Calculated properties

Formula  Symmetry  Functional  CIELAB lightness  a* value  CIELAB b*  Chroma (C*ab)
Ta4InC2S  P-6m2  r2SCAN meta-GGA  75  5  5  7
Cu3Au4Ga  Cmmm  r2SCAN meta-GGA  85  2  3  4
BaRhBi  C2/m  r2SCAN+rVV10  72  4  8  9
CaIrPtGa2  P4/nmm  r2SCAN meta-GGA  82  -3  3  4
Ta4RhPt3  C2/m  r2SCAN meta-GGA  82  -2  4  4
Sr2Ni12P7  P-6  r2SCAN meta-GGA  76  0.00  12  12
AuSnSe4  C2/m  r2SCAN+rVV10  80  0.00  7  7
Mg2RhGe  R3m  r2SCAN meta-GGA  79  3  9  10